Simulation summary

formula  symmetry  method  remark  result
LuNi4Sn  F-43m  r2SCAN meta-GGA  metallic, and in good metals electrons carry most of the heat  electronic thermal conductivity by Wiedemann Franz at 300 K 18 W/(m K); bulk over shear modulus 2.70; longitudinal sound speed 4.74 km/s; transverse sound speed 2.36 km/s; mean sound speed 2.65 km/s; Debye temperature 328 K; minimum lattice thermal conductivity 0.91 W/(m K)
La₂NiSb₄  P4̄m2  r2SCAN+rVV10  metallic, and in good metals electrons carry most of the heat  electronic thermal conductivity by Wiedemann Franz at 300 K (r2SCAN) 19 W/(m K); longitudinal sound speed 4.03 km/s; minimum lattice thermal conductivity 0.51 W/(m K)